Simulation summary

CeSeCl (P2_1/c) by r2SCAN+rVV10 => barycentre of the filled part of the Cl 3p band referenced to the valence band edge E_v -4.49 eV
KPbCoCl5 (C2/c) by r2SCAN+U+rVV10 => barycentre of the filled part of the Co 3d band referenced to the valence band edge E_v -3.25 eV, 3p-projected electron count per Cl site in the occupied bands 5.6, barycentre of the filled part of the Cl 3p band referenced to the valence band edge E_v -2.05 eV
Cd2GeS4 (I-42m) by r2SCAN+rVV10 => barycentre of the filled part of the S 3p band referenced to the valence band edge E_v -1.95 eV
Na3Tl4AgI8 (R-3m) by r2SCAN+rVV10 => barycentre of the filled part of the I 5p band referenced to the valence band edge E_v -1.84 eV